Simulation summary

Task: estimate the DFT-r2SCAN result for tetragonal KTl₂NpF₈ (space group I4̄m2).
Answer: M_tot 2.00 μB per formula unit

Task: estimate the DFT-HSE06 result for hexagonal TiN (space group P6̄m2) (remark: doubtful; another spin order may be lower).
Answer: total spin moment per formula unit 0.93 μB

Q: What does HSE06+D3 give for tetragonal CuAlSi₂P₄ (space group I4̄2m)?
A: The magnetic moment per formula unit is 0.00 μB.

Q: What does DFT-r2SCAN give for monoclinic InGe₃N₅ (space group Cc)?
A: The magnetic moment is 0.00 μB/formula unit.